{"compound": "C13H14N2O3S", "space_group": "P-1", "method": "r2SCAN+rVV10", "bulk over shear modulus": 2.42, "longitudinal sound speed [km/s]": 3.79, "transverse sound speed [km/s]": 1.96, "mean sound speed [km/s]": 2.19, "Debye temperature [K]": 312, "minimum lattice thermal conductivity [W/(m K)]": 0.98}
{"compound": "CoNiZnGe", "space_group": "F-43m", "method": "r2SCAN meta-GGA", "interband ε2 (3 eV)": 12, "interband ε2 (5 eV)": 8.9}
{"compound": "FeB4 (iron tetraboride)", "space_group": "P6_3/mmc", "method": "r2SCAN meta-GGA", "nearest neighbours (B–B) [Å]": 1.69, "nearest neighbours (Fe–B) [Å]": 2.07}
{"compound": "Pb2CdSnSe4", "space_group": "P2/m", "system": "aluminum dopant on a cadmium site (Al_Cd), sublattice concentration 1/4", "method": "DFT (PBEsol)", "theoretical gap between filled and empty levels [eV]": 0.000}
{"compound": "SrLaPtAu", "space_group": "Amm2", "method": "r2SCAN meta-GGA", "permittivity at 633 nm (ε1)": 1.6, "permittivity at 633 nm (ε2)": 7.4}
{"compound": "Rb2Al2Sb2O7", "space_group": "P-3m1", "system": "holes", "method": "r2SCAN + spin-orbit coupling", "highest power factor over relaxation time (300 K) [×10¹⁰ W/(m K² s)]": 14, "highest power factor over relaxation time (600 K) [×10¹⁰ W/(m K² s)]": 17, "highest power factor over relaxation time (900 K) [×10¹⁰ W/(m K² s)]": 17}
{"compound": "C4H12O10Sr", "space_group": "P-1", "method": "r2SCAN+rVV10", "bulk over shear modulus": 3.21, "longitudinal sound speed [km/s]": 4.61, "transverse sound speed [km/s]": 2.16, "mean sound speed [km/s]": 2.43, "Debye temperature [K]": 348, "minimum lattice thermal conductivity [W/(m K)]": 1.1}
{"compound": "Hf3Fe2Zn3", "space_group": "P-62m", "method": "r2SCAN meta-GGA", "theoretical band gap with spin-orbit coupling [eV]": 0.00}